First-principles data

Crystal, Symmetry, Theory, Result
BaCu2O7SrTlY, Pm, r2SCAN+U, cell volume V 180.7 Å³; number of atoms in the cell 13
AsHfRh, Pnma, r²SCAN, cell volume V 194.2 Å³; number of formula units Z 4